CoRe$_{4}$V$_{3}$ [Im-3m] by r²SCAN → cell volume V (16 atoms) 217.0 Å³, volume per atom 13.56 Å³
In2SeCl4 [I4/mmm] by PET-OMat-S (machine-learned potential) → cell volume 456.6 Å³, number of atoms in the cell 14
Ga$_{4}$P$_{3}$N [P-43m] by PBEsol → volume of the conventional unit cell 140.8 Å³, number of atoms in the cell 8
Au$_{2}$Pd$_{4}$PtCu [I4/mmm] by r²SCAN → volume of the conventional unit cell (16 atoms) 243.2 Å³
Na2Ni3O5 [C2/m] by r2SCAN+U → volume of the conventional unit cell (Z = 2) 191.6 Å³
YLa$_{3}$Se$_{6}$ [P2$_{1}$/c] by r2SCAN+rVV10 → volume of the unit cell 590.2 Å³, number of formula units Z 2
Zn$_{4}$Ta$_{2}$N [P2/m] by r²SCAN → unit-cell volume 396.5 Å³, number of formula units Z 4, volume per atom 14.16 Å³
ScAcK$_{2}$Se$_{4}$ [P2/m] by PBEsol → unit cell volume (Z = 1) 236.4 Å³, volume per atom 29.55 Å³